Simulation summary

Compound; Symmetry; Case; Functional; Remark; Result
NaErS2; R-3m; Er on Na's site; HSE06; "further charges may be stable; 4f levels left out"; "transition level above valence band (+2/+1) 3.05 eV; transition level below conduction band (+2/+1) 0.20 eV; transition level above valence band (+1/0) 3.20 eV; transition level below conduction band (+1/0) 0.05 eV"
orthorhombic Hf4GeC2; Cmcm; -; r2SCAN; -; volume 15.6 Å³/atom
Cd4SSe3; Pmmm; on the lattice of Sn4SSe3; SevenNet-0 (machine-learned potential); without LO-TO splitting; top optical phonon 169 cm-1
cubic Al3InAs4; P-43m; -; HSE06; -; lattice thermal conductivity in its best direction at 300 K by the Boltzmann equation in HSE06 31.31 W/(m K)
TaO2; I41/a; -; r2SCAN; -; "shear modulus 97 GPa; Young's modulus 258 GPa"
tetragonal TiSi4C5; I-4; -; r2SCAN; without LO-TO splitting; top optical phonon 823 cm-1
monoclinic AsTeSe3; P2_1/m; p-type carriers; r²SCAN with spin–orbit coupling; The undoped crystal's own electrons and holes change the coefficient by 10 μV/K or more up to 10²¹ per cm³ at 300 K, up to 10²¹ at 600 K and up to 10²¹ at 900 K, and the second set's often at heavier doping and lower temperature too. Those values, of which some even have their sign reversed, hang on the overlap, and on giving electrons and holes the same relaxation time. r2SCAN can close a real gap. HSE06 gives these bands no gap; "Seebeck coefficient at 900 K (doping 1e+18 per cm³) 2 μV/K; Seebeck coefficient at 900 K (doping 1e+19 per cm³) 2 μV/K; Seebeck coefficient at 900 K (doping 1e+20 per cm³) 2 μV/K; Seebeck coefficient at 900 K (doping 1e+21 per cm³) -1 μV/K"
triclinic Cd(H2PO3)2·H2O; P-1; -; r²SCAN+rVV10; -; "layer electron affinity 1.31 eV; layer thickness between outermost nuclei 7.02 Å; layer spacing in the crystal 6.54 Å; shortest contact between layers 1.60 Å"
AgNi4Zn5; P4/mmm; -; r2SCAN; -; phonon-limited resistivity at 300 K 5.3 μΩ cm
CsAuBr4; P21/c; -; r²SCAN+rVV10; -; calculated band gap 1.68 eV
Cd(0001)–YTaO4(−111) (M′-fergusonite type) interface; -; -; r²SCAN+rVV10; this method failed a lab check: a work of adhesion's change between two substrates; "work of separation 0.45 J/m²; work of adhesion (at most twice the metal's surface energy) 0.45 J/m²; contact angle 92 degrees"
tetragonal AgOsSc2; P4/mmm; -; SevenNet-0 (machine-learned potential); -; volume 18.5 Å³/atom